Simulation summary

At the HSE06 with spin-orbit coupling level, tetragonal InCuGeSe₄ [I4̄] shows an Eg,dir − Eg (HSE06+SOC) of 0.00 eV and a HSE06 energy gap without minus with spin-orbit interaction of 0.11 eV. According to HSE06 with spin-orbit coupling, monoclinic ordered GeSe₀.₅S₀.₅ [P2₁/m] has an Eg,dir − Eg (HSE06+SOC) of 0.03 eV and a HSE06 energy gap without minus with spin-orbit interaction of 0.01 eV.